First-principles data

At the r2SCAN+rVV10 level, TmAgTe2 in P-42_1m, no. 113 shows a rms displacement along one axis at 298 K (Ag) of 0.156 Å, a rms displacement along one axis at 298 K (Tm) of 0.105 Å and a rms displacement along one axis at 298 K (Te) of 0.107 Å.
According to r2SCAN+rVV10, Mn3Sb4(N2H4)2(OH)2S8 in P-1, no. 2 has a rms displacement along one axis at 298 K (Mn) of 0.129 Å, a rms displacement along one axis at 298 K (Sb) of 0.122 Å, a rms displacement along one axis at 298 K (O) of 0.115 Å, a rms displacement along one axis at 298 K (N) of 0.127 Å, a rms displacement along one axis at 298 K (H) of 0.202 Å and a rms displacement along one axis at 298 K (S) of 0.124 Å.
At the r2SCAN meta-GGA level, NiSi2 in Cmce, no. 64 shows a rms displacement along one axis at 298 K (Ni) of 0.068 Å and a rms displacement along one axis at 298 K (Si) of 0.071 Å.
According to r2SCAN+rVV10, ordered In0.875Al0.125As in F-43m, no. 216 has a rms displacement along one axis at 298 K (In) of 0.112 Å, a rms displacement along one axis at 298 K (Al) of 0.103 Å and a rms displacement along one axis at 298 K (As) of 0.102 Å.
According to r2SCAN meta-GGA, CaTaSbO6 in P-31c has a rms displacement along one axis at 298 K (Ca) of 0.088 Å, a rms displacement along one axis at 298 K (Ta) of 0.075 Å, a rms displacement along one axis at 298 K (Sb) of 0.068 Å and a rms displacement along one axis at 298 K (O) of 0.085 Å.
According to r2SCAN meta-GGA, GaCrSe3 in Pnma, no. 62 has a rms displacement along one axis at 298 K (Ga) of 0.106 Å, a rms displacement along one axis at 298 K (Cr) of 0.091 Å and a rms displacement along one axis at 298 K (Se) of 0.100 Å.
At the r2SCAN+U level, CuCoO2 delafossite shows a rms displacement along one axis at 298 K (Cu) of 0.086 Å, a rms displacement along one axis at 298 K (Co) of 0.051 Å and a rms displacement along one axis at 298 K (O) of 0.062 Å.
At the r2SCAN+rVV10 level, AgMg2AlTe4 in I-42m, no. 121 shows a rms displacement along one axis at 298 K (Ag) of 0.174 Å, a rms displacement along one axis at 298 K (Mg) of 0.141 Å, a rms displacement along one axis at 298 K (Al) of 0.121 Å and a rms displacement along one axis at 298 K (Te) of 0.127 Å.
At the r2SCAN+U level, Li2CoW2O8 in P-1, no. 2 shows a rms displacement along one axis at 298 K (Li) of 0.116 Å, a rms displacement along one axis at 298 K (Co) of 0.075 Å, a rms displacement along one axis at 298 K (W) of 0.062 Å and a rms displacement along one axis at 298 K (O) of 0.081 Å.
According to r2SCAN meta-GGA, MgGaAlO4 in P4_122, no. 91 has a rms displacement along one axis at 298 K (Mg) of 0.064 Å, a rms displacement along one axis at 298 K (Ga) of 0.057 Å, a rms displacement along one axis at 298 K (Al) of 0.056 Å and a rms displacement along one axis at 298 K (O) of 0.063 Å.
According to r2SCAN+rVV10, beta-Cd(OH)2 has a rms displacement along one axis at 298 K (Cd) of 0.103 Å, a rms displacement along one axis at 298 K (O) of 0.107 Å and a rms displacement along one axis at 298 K (H) of 0.198 Å.
At the r2SCAN+U level, t-LiFeO2 in Pna2_1, no. 33 shows a rms displacement along one axis at 298 K (Li) of 0.107 Å, a rms displacement along one axis at 298 K (Fe) of 0.078 Å and a rms displacement along one axis at 298 K (O) of 0.088 Å.
According to r2SCAN meta-GGA, barite-type KClO4 has a rms displacement along one axis at 298 K (K) of 0.169 Å, a rms displacement along one axis at 298 K (Cl) of 0.141 Å and a rms displacement along one axis at 298 K (O) of 0.188 Å.
According to r2SCAN meta-GGA, La4NS3Cl3 in P6_3mc, no. 186 has a rms displacement along one axis at 298 K (La) of 0.104 Å, a rms displacement along one axis at 298 K (N) of 0.091 Å, a rms displacement along one axis at 298 K (S) of 0.111 Å and a rms displacement along one axis at 298 K (Cl) of 0.134 Å.
At the r2SCAN meta-GGA level, Sr4LaO(BO3)3 in Cm shows a rms displacement along one axis at 298 K (Sr) of 0.101 Å, a rms displacement along one axis at 298 K (La) of 0.091 Å, a rms displacement along one axis at 298 K (B) of 0.089 Å and a rms displacement along one axis at 298 K (O) of 0.117 Å.
According to r2SCAN meta-GGA, MnCo2Ga3 in P4/mmm, no. 123 has a rms displacement along one axis at 298 K (Mn) of 0.080 Å, a rms displacement along one axis at 298 K (Co) of 0.075 Å and a rms displacement along one axis at 298 K (Ga) of 0.072 Å.